At the r²SCAN level, SrBeBiH (R-3m) shows a unit-cell volume (hexagonal axes) of 501.8 Å³ and a number of atoms in the cell of 24.
At the r2SCAN+rVV10 level, C7H6AgN5 (P2_1/c, #14) shows a volume of the conventional unit cell (Z = 4) of 744.8 Å³.
At the r2SCAN+rVV10 level, La4AsO2 (P1, #1) shows a unit cell volume of 1833 Å³ and a number of atoms in the cell of 77.
According to PBE, protactinium nitride (Fm-3m, #225) has a unit-cell volume of 121.5 Å³ and a number of formula units Z of 4.
At the r²SCAN level, KBiSTe (R3m, #160) shows a unit cell volume (hexagonal axes, Z = 3) of 383.7 Å³.
At the r2SCAN+rVV10 level, SnPt4SSe9 (P3m1, #156) shows a unit cell volume (15 atoms) of 330.1 Å³.
According to r2SCAN+rVV10, Si(BO3)Cl (Cc, #9) has a volume of the conventional unit cell of 388.6 Å³ and a number of atoms in the cell of 24.
At the MACE-MPA-0 (machine-learned potential) level, FeCoB (Ima2, #46) shows a volume of the unit cell of 105.5 Å³, a number of formula units Z of 4 and a volume per atom of 8.791 Å³.
At the HSE06 level, TiNbZn4 (F-43m) shows a unit cell volume of 359.1 Å³ and a number of atoms in the cell of 24.
At the r²SCAN level, Al4O5 (P-3, #147) shows a unit cell volume (Z = 6) of 502.7 Å³ and a volume per atom of 9.310 Å³.
According to r2SCAN+rVV10, TlAlO2 (I-42d, #122) has a unit cell volume of 239.2 Å³, a number of atoms in the cell of 16 and a volume per atom of 14.95 Å³.
According to r²SCAN, KMgPO4·H2O (Pc, #7) has a cell volume V (Z = 2) of 218.4 Å³ and a volume per atom of 10.92 Å³.
According to r2SCAN+D3(BJ), InGa3Se4 (P3m1, #156) has a conventional cell volume (8 atoms) of 205.5 Å³.
At the PET-OMat-S (machine-learned potential) level, rhombohedral La2MnNiO6 (R-3) shows a unit cell volume (hexagonal axes, Z = 3) of 358.8 Å³.
At the r²SCAN level, Ba4YSbO8 (Cmmm, #65) shows a unit-cell volume (28 atoms) of 477.8 Å³.
At the HSE06 level, TiNbGeC (P-6m2) shows a volume of the conventional unit cell (8 atoms) of 108.5 Å³.